DFT results

WAs2 (space group C2/m); r2SCAN+rVV10; total spin moment 0.00 μB per formula unit
SrVO<sub>3</sub>Cl (space group Pnma); r2SCAN meta-GGA; magnetic moment 0.00 μB per formula unit
PtGa<sub>2</sub>SiS<sub>6</sub> (space group P2<sub>1</sub>/c); r2SCAN+rVV10; total spin moment 0.00 μB/formula unit
V<sub>7</sub>Ga (space group I4/mmm); r2SCAN meta-GGA; total magnetic moment 0.00 μB/formula unit
ZnCrMnO<sub>4</sub> (space group C2/c); r2SCAN meta-GGA; net magnetic moment 0.00 μB/formula unit
Zn<sub>4</sub>O<sub>3</sub>S (space group Pmn2<sub>1</sub>); r2SCAN meta-GGA; total spin moment per formula unit 0.00 μB
Ba<sub>6</sub>PdPt (space group P-31c); r2SCAN meta-GGA (remark: the magnetic order is undecided); net magnetic moment 0.63 μB/formula unit
Au<sub>3</sub>Ni<sub>4</sub> (space group C2/m); mBEEF (remark: another spin order may be lower); magnetic moment 3.29 μB per formula unit
NaBaCdAs<sub>2</sub> (space group Pmmm); HSE06 hybrid DFT; magnetic moment 0.00 μB/formula unit
corundum-type V2O3 (space group R-3c); PBEsol+SOC (remark: other calculations of this phase find no net moment); magnetic moment per formula unit 2.42 μB
KN<sub>3</sub> (space group Pa-3); r2SCAN+rVV10; net magnetic moment 0.00 μB/formula unit
LaCuP (space group P6<sub>3</sub>/mmc); r2SCAN+rVV10; magnetic moment 0.00 μB/formula unit